Calculated properties

| formula | theory | remark | result |
|---|---|---|---|
| Pm-3m SrTiO3(100) on Fm-3m PbS(100) | r²SCAN+rVV10 with HSE06 band edges | - | hole barrier from SrTiO3 into PbS -2.36 eV |
| cubic aluminum antimonide (110) covered by orthorhombic SrCaGe (100) | r²SCAN+rVV10 with HSE06 band edges | - | hole barrier from SrCaGe into AlSb 0.32 eV; electron barrier from AlSb into SrCaGe -0.38 eV |
| Cmc21 HfGeTe4(010) on F-43m SiGe(110) | r²SCAN+rVV10 with HSE06 band edges | - | hole barrier from HfGeTe4 into SiGe -0.154 eV; electron barrier from SiGe into HfGeTe4 -0.510 eV |
| rhombohedral KDyS2 (10-14) covered by rhombohedral RbPrSe2 (10-11) | r²SCAN+rVV10 with HSE06 band edges | 4f levels left out | hole barrier from RbPrSe2 into KDyS2 0.296 eV; electron barrier from KDyS2 into RbPrSe2 -0.351 eV |
| trigonal CaMg2As2 (0001) covered by trigonal hafnium disulfide (0001) | r²SCAN+rVV10 with HSE06 band edges | - | hole barrier from HfS2 into CaMg2As2 -1.95 eV; electron barrier from CaMg2As2 into HfS2 -1.94 eV |
| orthorhombic iron diphosphide (001) covered by tetragonal tin dioxide (101) | r²SCAN+rVV10 with HSE06 band edges | - | hole barrier from SnO2 into FeP2 -3.09 eV; electron barrier from FeP2 into SnO2 -1.86 eV |
| C2/m Lu2Si2O7(110) on C2/m Y2Si2O7(110) | r²SCAN+rVV10 with HSE06 band edges | - | hole barrier from Lu2Si2O7 into Y2Si2O7 0.0860 eV; electron barrier from Y2Si2O7 into Lu2Si2O7 0.193 eV |
| cubic cadmium sulfide (110) covered by tetragonal copper aluminum ditelluride (110) | r²SCAN+rVV10 with dielectric-dependent hybrid r²SCAN band edges | - | hole barrier from CuAlTe2 into CdS 1.80 eV |
| cubic calcium selenide (100) covered by tetragonal Rb2HgO2 (001) | r²SCAN+rVV10 with HSE06 band edges | - | hole barrier from Rb2HgO2 into CaSe -2.58 eV; electron barrier from CaSe into Rb2HgO2 -2.03 eV |
| Ibam SiS2(010) on Fm-3m RbF(100) | r²SCAN+rVV10 with HSE06 band edges | - | hole barrier from SiS2 into RbF 0.800 eV; electron barrier from RbF into SiS2 -3.07 eV |
| cubic boron arsenide (110) covered by orthorhombic K2PtS2 (011) | r²SCAN+rVV10 with HSE06 band edges | - | hole barrier from K2PtS2 into BAs 0.23 eV; electron barrier from BAs into K2PtS2 0.88 eV |
| cubic barium stannate (110) covered by cubic calcium telluride (100), fit 2 | r²SCAN+rVV10 with HSE06 band edges | - | hole barrier from CaTe into BaSnO3 2.71 eV; electron barrier from BaSnO3 into CaTe 2.15 eV |